{"compound": "Ba2CuP2", "space_group": "Cmc21", "method": "DFT (PBEsol)", "unit cell volume [Å³]": 565.8, "number of formula units Z": 4}
{"compound": "SnGeSiO6", "space_group": "P312", "method": "r2SCAN meta-GGA", "unit cell volume (9 atoms) [Å³]": 86.69}
{"compound": "Hf2B3", "space_group": "Cmcm", "method": "MS-PBEl", "volume of the conventional unit cell (20 atoms) [Å³]": 220.5}
{"compound": "Sc6NpO12", "space_group": "R-3", "method": "r2SCAN meta-GGA", "unit cell volume (hexagonal axes, Z = 3) [Å³]": 673.7}